DFT results

According to DFT (r2SCAN), LaPdAuSn in P-6m2, No. 187 has a volume of 23.1 Å³ per atom.

At the r2SCAN+U level, a random solid solution of GdGa0.125V0.875O3 in Pnma, No. 62 shows a mixing energy of 0.6 meV/atom, an interaction parameter of 0.026 eV per shared site, a net spin moment of 1.05 μB/atom, a density of 7.48 g/cm³ and a volume above Vegard's law of -0.2 %.

At the DFT (r2SCAN) level, KLaCdO3 in P21/m, No. 11 shows an electron density of states mass of 0.50 m_e, an effective density of conduction states at 300 K of 8.8e+18 per cm³, a distance to the next conduction band of 1.48 eV, a hole mass of 4.2 m_e, a hole density of states mass of 12 m_e and an effective density of valence states at 300 K of 1e+21 per cm³.

According to MACE-MPA-0+D3(BJ) (machine-learned potential), Sc2O3 in R-3c, No. 167 has an energy relative to the C2/m structure of -45.04 meV/atom.

At the DFT (r2SCAN) level, Nb2FeRu5B2 in P4/mbm shows a states at the Fermi level per eV per atom of its element (Nb 4d) of 0.58, a states at the Fermi level per eV per atom of its element (Fe 3d) of 0.33, a states at the Fermi level per eV per atom of its element (Ru 4d) of 0.44 and a states at the Fermi level per eV per atom of its element (B 2p) of 0.088.

According to hybrid DFT (HSE06), the TlBe2(BO3)F2(01-12) surface in R32, No. 155 (outermost layer F, subsurface Be, from the bulk band edges) has a surface ionization energy of 6.75 eV.

At the r2SCAN+U level, RbNp2F11 in Ibam, No. 72 shows a largest spin moment within a sphere of 1.76 μB and a best other order less best altermagnet of -0.9 meV per magnetic atom.

According to DFT (r2SCAN), YPd3Zn2 in P63/mmc, No. 194 has an interband ε2 (0.5 eV) of 62, an interband ε2 (0.75 eV) of 69, an interband ε2 (1 eV) of 42, an interband ε2 (1.25 eV) of 21, an interband ε2 (1.5 eV) of 14 and an interband ε2 (2 eV) of 8.1.

At the DFT (r2SCAN) level, MnPd5P in P4/mmm shows a formation energy of -0.53 eV per atom.

At the r2SCAN+rVV10 level, a-Ge-Se-As-Te (28 at.% Se, 20 at.% As and 20 at.% Te, balance Ge) (remark: a learned potential made the glass) shows an electronic dielectric constant of 12.3 and a static dielectric constant of 18.5.

According to DFT (r2SCAN), the LiBa2YH4O2(213) surface in I4/mmm, No. 139 (remark: perhaps lowered by a distortion) has a surface energy of 0.48 J/m².

At the DFT (r2SCAN) level, La6Al2GeS14 in P3, No. 143 (at 600 K) shows a lattice thermal conductivity of 0.91 W/(m K), an isotopically pure lattice thermal conductivity of 0.91 W/(m K), a lattice thermal conductivity in 100 nm grains of 0.76 W/(m K), a lattice thermal diffusivity of 0.53 mm²/s, an isochoric heat capacity of 1.71 MJ/(m³ K) and a heat capacity weighted anharmonic linewidth percent of frequency of 6.1.

According to r2SCAN+U, Ba2Fe6O11 in Pnnm, No. 58 has a bulk over shear modulus of 2.52, a longitudinal sound speed of 5.58 km/s, a transverse sound speed of 2.84 km/s, a mean sound speed of 3.18 km/s, a Debye temperature of 392 K and a minimum lattice thermal conductivity of 1.1 W/(m K).

According to DFT (r2SCAN), CaV3Sb4 in Fmmm, No. 69 has a log moment slope with log volume of 2.15 and a hydrostatic bulk modulus of 55.2 GPa.

At the DFT (r2SCAN) level, Sc5ZnAl4 in P4/mmm, No. 123 shows a nearest neighbours (Sc–Zn) of 2.88 Å and a nearest neighbours (Sc–Al) of 2.91 Å.

According to DFT (r2SCAN), Ba4Ag2Au in C2/m has a field gradient Vzz (Ag) of 6.97 ×10²¹ V/m² and a field gradient's asymmetry (Ag) of 0.55.

According to DFT (r2SCAN), Sr2Pd2Al in C2/c has a field gradient Vzz (Sr) of -6.17 ×10²¹ V/m², a field gradient's asymmetry (Sr) of 0.99, a quadrupole coupling size (Sr) of 45.5 MHz, a highest NQR line (Sr) of 6.94 MHz, a field gradient Vzz (Pd) of 10.1 ×10²¹ V/m² and a field gradient's asymmetry (Pd) of 0.93.

According to r2SCAN+rVV10 with HSE06 band edges, ZnSe(110) on AgI(110) has a valence offset (film less substrate) of -0.392 eV and a conduction offset (film less substrate) of -0.326 eV.

At the r2SCAN+rVV10 with HSE06 band edges level, PdHg(111) on cubic CdSe(110) (remark: this method failed a lab check: a barrier's change between two metals on one substrate) shows an electron barrier of 0.260 eV and a hole barrier of 1.13 eV.

According to DD-RSH-CAM, V_O in Al4SnO7 in Pmn21, No. 31 (site 4b at 0.15 0.2 0.66) (remark: further charges may be stable) has a transition level above valence band (+2/0) of 3.64 eV and a transition level below conduction band (+2/0) of 2.57 eV.

According to r2SCAN+rVV10, MgGe3Br8 in R-3m, No. 166 has a field gradient Vzz (Mg) of 0.049 ×10²¹ V/m², a field gradient's asymmetry (Mg) of 0.00, a quadrupole coupling size (Mg) of 0.234 MHz, a highest NQR line (Mg) of 0.070 MHz, a field gradient Vzz (Ge) of 0.75 ×10²¹ V/m² and a field gradient's asymmetry (Ge) of 0.10.

At the r2SCAN+U level, quadruple perovskite DyCu3Fe4O12 shows a mean on site force constant (Dy) of 107 N/m, a mean on site force constant (Cu) of 360 N/m, a mean on site force constant (Fe) of 245 N/m and a mean on site force constant (O) of 206 N/m.

According to MACE-MPA-0 (machine-learned potential), MgHfNi4 in F-43m has a bulk modulus of 165 GPa.

According to SevenNet-0 (machine-learned potential), Ti5Cr in Cmmm, No. 65 has a formation energy of -0.02 eV per atom.

At the r2SCAN+U shifted to the HSE06 gap level, BaV13O18 in P1, No. 1 shows a calculated onset above band gap of 0.07 eV, an onset of direct absorption at 10 per μm of 1.63 eV, a direct absorption at 589 nm of 40 per μm and an efficiency of an ideal solar cell 0.5 μm thick by direct absorption of 30.9 %.

At the DFT (r2SCAN) level, CrRhGa2 in Fm-3m, No. 225 shows a permittivity at 633 nm (ε1) of 5.0 and a permittivity at 633 nm (ε2) of 18.

At the r2SCAN+rVV10 level, P-6m2 InSe(0001) on P-3m1 HfS2(0001) shows a work of separation of 0.22 J/m², a shortest distance across of 3.49 Å and an interface dipole of -0.01 eV.

According to DFT (r2SCAN), Mg3In4Sn2 in C2/c, No. 15 has a nearest neighbours (In–In) of 3.11 Å, a nearest neighbours (Mg–Sn) of 3.13 Å and a nearest neighbours (Mg–In) of 3.15 Å.

According to r2SCAN+U, Mg5Ni3O8 in R-3m, No. 166 has an energy above hull of 8 meV/atom and a density of 4.79 g/cm³.

According to PET-OMAD-S (machine-learned potential), Ba2TeO in P4/mmm (remark: doubtful: the cell and its end members may not have kept one structure) has an energy of mixing from BaO and BaTe in the Fm-3m structure of 518.5 meV/atom.

At the r2SCAN with HSE06 band edges level, Ni_Mg in Mg3Al14O24 in Cm, No. 8 (site 2a at 0.17 0 0.42, in the growth that favours it most) (remark: further charges may be stable) shows a formation energy with Fermi level at valence band top (charge +1) of -1.33 eV, a formation energy with Fermi level at valence band top (charge -1) of 5.56 eV and a formation energy with Fermi level at valence band top (charge -2) of 12.22 eV.

According to DFT (r2SCAN), Sc9In2Al in P4/mmm has an elastic constant (C11) of 113 GPa, an elastic constant (C12) of 42.9 GPa, an elastic constant (C13) of 42.8 GPa, an elastic constant (C33) of 112 GPa, an elastic constant (C44) of 51.0 GPa and an elastic constant (C66) of 52.4 GPa.